Simulation summary

formula  space group  case  theory  remark  result  measured
Gd4O4(BO3)Cl  P21/c  -  r²SCAN  -  number of electrons in occupied 5d states per Gd atom 1.2; occupied Gd 5d band center relative to the valence band maximum -2.27 eV; number of electrons in occupied 4f states per Gd atom 7.1; occupied Gd 4f band center relative to the valence band maximum -2.19 eV; number of electrons in occupied 2p states per B atom 1.0; occupied B 2p band center relative to the valence band maximum -4.62 eV  -
ZnGa₂Te₃S  P1  -  r²SCAN+rVV10  -  single-crystal elastic constant C11 62.1 GPa; single-crystal elastic constant C12 29.2 GPa; single-crystal elastic constant C13 31.4 GPa; single-crystal elastic constant C22 60.1 GPa; single-crystal elastic constant C23 31.3 GPa; single-crystal elastic constant C33 61.3 GPa  -
BaSr₅Au₆  Cmmm  -  r²SCAN  -  daylight transmittance of a 10 nm film 64 %; spectral width of the hyperbolic regime 0.00 eV; avg. Im ε_inter for λ from 800 to 2500 nm 7.8  -
ordered Mg₀.₂₅Zn₀.₇₅Se₀.₇₅Te₀.₂₅  Cm  -  MACE-MPA-0 (machine-learned potential)  -  Hill shear modulus 19.96 GPa; E_VRH 52.49 GPa; highest zone-center phonon frequency of the computed cell 274.6 cm-1; mixing enthalpy with respect to Cm Zn₄Se₃Te and Cm Mg₄Se₃Te 8.051 meV per atom; ν (Hill average) 0.315; polycrystalline longitudinal elastic wave velocity vl 3.988 km/s  -
Mg₂SiO₄  Fd3̄m  -  HSE06+BSE  -  exciton binding energy (lowest direct state) 0.622 eV; n(589 nm) with excitonic effects 1.742  Mg2SiO4 (olivine): refractive index = 1.651 (at 589 nm, mean index)
Li4Sr4AsP3  Pm  -  B3LYP  -  computed band gap 2.34 eV  -
C₂H₅AgN₂O₅  P2₁  -  r²SCAN+rVV10  -  valence-band separation Ev1 − Ev2 0.00 eV  -
SrZn(CO₃)₂  R3̄  -  r²SCAN  without LO-TO splitting  highest optical phonon frequency at Γ 1420 cm-1  -
orthorhombic YbFeO₃  -  -  HSE  -  computed direct band gap 3.66 eV  optical gap = 2.1 eV (orthorhombic)
CoIn8  P-62m  -  PET-OMat-S (machine-learned potential)  -  mean atomic volume 24.5 A^3/atom  -
LiFe₂Pd₃Al₆  P4mm  -  r²SCAN  -  net magnetization 0.00 Bohr magnetons per atom  -
wurtzite BP  -  Ge(B)  HSE  -  (+1/0) level relative to the valence band maximum 1.65 eV; (+1/0) level's depth below the conduction band minimum 0.06 eV  -